Computed values

compound	space group	method	result	measured
Cs2PaU2S6	C2/m	r²SCAN+rVV10	hole eff. mass (a direction) 9.2 mₑ; m_h* along b 9.3 mₑ	-
Ga5La3GeO14	P321	r2SCAN	hole effective mass in the ab plane 4.2 mₑ; hole eff. mass (c direction) 4.9 mₑ	-
NiCaF5	C2/c	r²SCAN+U	hole eff. mass (c direction) 1.2 mₑ; m_h* along b 4.0 mₑ	-
Si	Pbam	r2SCAN	hole eff. mass (c direction) 0.13 mₑ; m_h* along b 0.70 mₑ; hole eff. mass (a direction) 0.93 mₑ	Si (Fd-3m): hole mass 0.49 m_e (300 K), hole mass 0.537 m_e
C14H11Cl2NO	Cc	r²SCAN+rVV10	hole eff. mass (c direction) 1.5 mₑ; m_h* along b 2.5 mₑ	-
Mg2GeSe4	I-42m	r²SCAN+rVV10	hole effective mass in the ab plane 1.7 mₑ; hole eff. mass (c direction) 3.0 mₑ	-
C16H18ClN3O	P-1	r²SCAN+rVV10	effective hole mass along a direction 2° from the a axis 1.6 mₑ; hole effective mass at 2° from the b axis 15 mₑ	-
NH4In(C2O4)2·2H2O	P6222	r²SCAN+rVV10	hole effective mass in the ab plane 13 mₑ	-
CdI2-type VI2	-	r²SCAN+U+rVV10	hole effective mass in the ab plane 4.6 mₑ; hole eff. mass (c direction) 7.4 mₑ	-
TlPuO(AsO4)	C2/c	r2SCAN	hole eff. mass (c direction) 2.0 mₑ	-
C26H10N4S4	P-1	r²SCAN+rVV10	hole effective mass at 9° from the c axis 2.4 mₑ; effective hole mass along a direction 9° from the a axis 26 mₑ	-
SmLa2K3S6	C2/m	r²SCAN+rVV10	m_h* along b 1.1 mₑ; hole eff. mass (a direction) 1.1 mₑ; hole effective mass perpendicular to the ab plane 3.7 mₑ	-
wurtz-stannite GaCd2AgS4	-	r2SCAN	m_h* along b 0.60 mₑ; hole eff. mass (c direction) 2.1 mₑ; hole eff. mass (a direction) 2.2 mₑ	-
RbCuCl2	R-3m	r²SCAN+rVV10	hole effective mass in the ab plane 38 mₑ; hole eff. mass (c direction) 7.5 mₑ	-
Sn3Mn2O8	C2/m	r²SCAN+U	m_h* along b 0.93 mₑ; hole eff. mass (a direction) 4.1 mₑ	-
CaSnVO5	C2/c	r²SCAN+U	effective mass of holes at an angle of 11° to [10−1] 4.7 mₑ; effective mass of holes at an angle of 6° to [101] 9.1 mₑ; m_h* along b 9.7 mₑ	-
Ba2Zn2SbAsF2	P4mm	r2SCAN	hole effective mass in the ab plane 0.30 mₑ	-
C14H18BrNO3	P-1	r²SCAN+rVV10	effective hole mass along a direction 6° from the a axis 8.1 mₑ; effective hole mass along a direction tilted 6° from the normal to the a–b plane 26 mₑ	-
Rb3Na2TlBi2	P3m1	r²SCAN+rVV10	hole effective mass in the ab plane 1.2 mₑ; hole eff. mass (c direction) 0.71 mₑ	-
NbTaMnO6	P21212	r²SCAN+U	hole eff. mass (a direction) 7.8 mₑ; hole eff. mass (c direction) 37 mₑ	-
AcFeN2	P3121	r2SCAN	hole effective mass in the ab plane 7.7 mₑ; hole eff. mass (c direction) 3.9 mₑ	-
Cu7La8O19	C2/c	r2SCAN	m_h* along b 2.1 mₑ; hole eff. mass (a direction) 2.9 mₑ	-
BeZn2O3	Imm2	r2SCAN	hole eff. mass (a direction) 0.57 mₑ; hole eff. mass (c direction) 2.1 mₑ; m_h* along b 17 mₑ	-
C15H18Cl2O	C2	r²SCAN+rVV10	m_h* along b 5.5 mₑ; effective mass of holes at an angle of 2° to [101] 9.9 mₑ; hole effective mass at 27° from the c axis 36 mₑ	-
MnBa2Se2F2	P-4m2	r2SCAN	hole effective mass in the ab plane 2.4 mₑ	-
C9H17NO3	P-1	r²SCAN+rVV10	effective mass of holes at an angle of 9° to [101] 8.0 mₑ; effective mass of holes at an angle of 18° to [10−1] 19 mₑ; m_h* (9° from b*) 36 mₑ	-
As2S3	C2/m	r²SCAN+rVV10	m_h* along b 0.35 mₑ; effective hole mass along a direction tilted 10° from the normal to the a–b plane 1.2 mₑ; effective hole mass along a direction 10° from the a axis 1.7 mₑ	-
Tl2AcScTe4	P2/m	r²SCAN+rVV10	effective hole mass along a direction tilted 8° from the normal to the a–b plane 0.18 mₑ; effective hole mass along a direction 8° from the a axis 0.28 mₑ; m_h* along b 0.30 mₑ	-
Sm2O2S	P-3m1	r2SCAN	hole effective mass in the ab plane 0.92 mₑ; hole eff. mass (c direction) 3.8 mₑ	-
YCrPoO6	P-31c	r2SCAN	hole effective mass in the ab plane 2.3 mₑ; hole eff. mass (c direction) 7.3 mₑ	-
TaKN2	I-42d	r2SCAN	hole effective mass in the ab plane 0.94 mₑ; hole eff. mass (c direction) 1.7 mₑ	-
Na2Cu2(P2O7)F2	C2/c	r2SCAN	hole eff. mass (c direction) 3.8 mₑ; m_h* along b 7.3 mₑ	-